Computed values

[r²SCAN] cubic LiBC4P4 [P-43m, no. 215]: cell volume V = 282.4 Å³, number of atoms in the cell = 10, volume per atom = 28.24 Å³
[r²SCAN] monoclinic Zr3CoAu [C2/m, no. 12]: unit cell volume (Z = 4) = 396.2 Å³